r2SCAN+rVV10 predicts that GeTe in Pnma, No. 62 has a unit cell volume of 215.1 Å³ and a number of formula units Z of 4.

r2SCAN+rVV10 predicts that Au in P-3, No. 147 has a volume of the conventional unit cell (55 atoms) of 962.5 Å³.

DFT (LDA) predicts that A15 Cr3Si has a unit cell volume (Z = 2) of 86.97 Å³.

PET-OMat-S (machine-learned potential) predicts that La3YO6 in P3m1, No. 156 has a unit cell volume (Z = 1) of 158.9 Å³.

SevenNet-l3i5 (machine-learned potential) gives Mn2PdFe9 in P4/mmm a volume of the conventional unit cell (12 atoms) of 142.3 Å³.

PET-OMat-S (machine-learned potential) gives MoMnCdAl9 in P-6m2, No. 187 a unit cell volume (12 atoms) of 201.2 Å³.

DFT-r2SCAN predicts that Na5Ca2Al(PO4)4 in Cc, No. 9 has a cell volume V (112 atoms) of 1401 Å³.

SCAN+rVV10 gives MnAu2 in I4/mmm, No. 139 a cell volume V (6 atoms) of 96.97 Å³.

DFT-PBEsol gives LaPtGa3 in I4mm, No. 107 a volume of the unit cell of 196.1 Å³, a number of formula units Z of 2 and a volume per atom of 19.61 Å³.

DFT-PBEsol predicts that NaIrS2 in R-3m has a unit cell volume (hexagonal axes, Z = 3) of 210.6 Å³.

BEEF-vdW predicts that Zr3SSe2Te3 in P3m1, No. 156 has a unit cell volume of 267.5 Å³, a number of atoms in the cell of 9 and a volume per atom of 29.72 Å³.

DFT-PBEsol predicts that V2ZnCu in P4mm, No. 99 has a conventional cell volume (4 atoms) of 51.49 Å³.

DFT-PBE gives Nb6PtPd in P4/mmm, No. 123 a unit cell volume of 138.5 Å³, a number of atoms in the cell of 8 and a volume per atom of 17.31 Å³.

DFT-r2SCAN gives KWSbO6 in P-1 a volume of the unit cell (18 atoms) of 247.3 Å³.

HISS gives FeIr2Rh in I-4m2, No. 119 a unit cell volume of 108.2 Å³, a number of atoms in the cell of 8 and a volume per atom of 13.53 Å³.

DFT-r2SCAN predicts that Gd6NiTe2 in P-62m, No. 189 has a unit cell volume of 247.5 Å³ and a number of formula units Z of 1.

DFT-PBEsol gives FeNi3B2 in Fmm2, No. 42 a unit cell volume of 206.1 Å³, a number of atoms in the cell of 24 and a volume per atom of 8.587 Å³.

PET-OMat-S (machine-learned potential) gives BaAuSn in Imm2, No. 44 a cell volume (12 atoms) of 362.0 Å³.

SevenNet-l3i5 (machine-learned potential) gives Hg5Se3Te2 in Imm2, No. 44 a conventional cell volume of 664.2 Å³ and a number of formula units Z of 2.

DFT-PBEsol predicts that MgSn2S3 in I4/mmm, No. 139 has a unit cell volume (Z = 2) of 266.5 Å³.

PET-OMat-S (machine-learned potential) predicts that olivine LiMnPO4 (remark: not the ground state) has a conventional cell volume (Z = 4) of 312.3 Å³.

DFT-r2SCAN gives GdAsO4 in I41/amd, No. 141 a unit cell volume of 325.4 Å³ and a number of atoms in the cell of 24.

DFT-PBEsol predicts that Ag6TeSe5 in P3m1 has a cell volume V of 298.6 Å³ and a number of formula units Z of 1.

rev-vdW-DF2 gives Al3B4N4P3 in R3m, No. 160 a cell volume V (hexagonal axes, Z = 3) of 454.3 Å³.

DFT-r2SCAN gives Lu2B4O8(C2O4) in P-1, No. 2 a volume of the unit cell (20 atoms) of 235.2 Å³.

PET-OMat-S (machine-learned potential) gives CaN6 in P21/m, No. 11 a unit cell volume of 193.0 Å³ and a number of atoms in the cell of 14.

PET-OMat-S+D3(BJ) (machine-learned potential) gives vacancy-ordered double perovskite Cs2TiBr6 a unit cell volume of 1230 Å³ and a number of formula units Z of 4.

PBEsol+D3(BJ) gives Sb2Se2Te in R3m, No. 160 a volume of the unit cell (hexagonal axes, Z = 3) of 395.0 Å³.

DFT-r2SCAN gives Nb14VMo in P4/mmm a unit cell volume of 282.2 Å³ and a number of formula units Z of 1.

CHGNet 0.3.0 (machine-learned potential) predicts that InGa3PAs3 in R3m has a unit cell volume (hexagonal axes) of 579.0 Å³, a number of formula units Z of 3 and a volume per atom of 24.12 Å³.

PET-OMat-S (machine-learned potential) gives Ti2WC2 in R3m a conventional cell volume (hexagonal axes, Z = 3) of 175.7 Å³.

DFT-PBEsol gives Cs4Na4Tl4Bi3Sb in R3m, No. 160 a cell volume V (hexagonal axes) of 1871 Å³ and a number of formula units Z of 3.